DFT results

Ba2LaSbO6 in C2/m, conduction electrons by r²SCAN + SOC => S at carrier concentration 1e+18 cm⁻³ and T = 600 K -574 μV/K, S at carrier concentration 1e+19 cm⁻³ and T = 600 K -380 μV/K, S at carrier concentration 1e+20 cm⁻³ and T = 600 K -210 μV/K, S at carrier concentration 1e+21 cm⁻³ and T = 600 K -94 μV/K
CsCl-type HfCo by BLYP => magnetic moment per atom 0.46 μ_B/atom
AlSnSbO6 in P-31c, substitutional Nb impurity at the Sn site by r²SCAN with HSE06 band edges (remark: further charges may be stable) => PL band width W(300 K) for hole capture by the 0 state 0.65 eV
NaAuPbSe2 in P-1, neutral interstitial Au, 30-atom simulation cell, with respect to the elemental phases by r2SCAN meta-GGA => E_form 1.62 eV